compound; space group; method; ε′(633 nm); Im(ε) at 633 nm
MgNiP; P-62m, #189; r2SCAN meta-GGA; 7.7; 8.7